Formula & Space group & System & Functional & Result \\
\hline
Cr$_3$Hf$_2$N$_7$Ti$_2$ & R3m & at 6 GPa & PBEsol & net magnetic moment μ 0.4 μ_B/atom \\
B$_8$La$_9$Na$_3$O$_{27}$ & P$\bar{6}$2m & - & r²SCAN & mean vibrational wavenumber of the Na sublattice 166 cm-1; mean vibrational wavenumber of the La sublattice 139 cm-1; mean vibrational wavenumber of the B sublattice 898 cm-1; mean vibrational wavenumber of the O sublattice 443 cm-1 \\
SrCu3Zn & Imma & - & r²SCAN & volume-normalised absorption cross-section of a small spherical particle in water over 400–700 nm 29 μm²/μm³; volume-normalised absorption cross-section of a small spherical particle in water over 700–1350 nm 4.6 μm²/μm³ \\
C$_7$Mn$_2$Y$_5$ & Cmmm & - & r²SCAN & average net Bader charge per Y atom 1.75 e; average net Bader charge per Mn atom 0.77 e; average net Bader charge per C atom -1.47 e \\
CaO$_{11}$Ti$_5$(010) slab & Pnma & O-terminated, with O and Ti$_2$O beneath, from the bulk band edges & r²SCAN & surface EA 4.2 eV \\
F$_5$Mg$_2$O$_2$ & Cmmm & - & r²SCAN & elastic stiffness constant C$_{44}$ 23.8 GPa; elastic stiffness constant C$_{55}$ 33.5 GPa; elastic stiffness constant C$_{66}$ 8.3 GPa \\
BaCu2 & P6/mmm & - & r²SCAN & product of resistivity and electron mean free path along the least favourable axis 22.1 ×10⁻¹⁶ Ω m² \\
Al$_5$Au$_5$La$_2$ & Pmmm & - & r²SCAN & reflectance (λ = 450 nm) 54 %; reflectance (λ = 550 nm) 60 %; reflectance (λ = 633 nm) 60 %; reflectance (λ = 650 nm) 60 % \\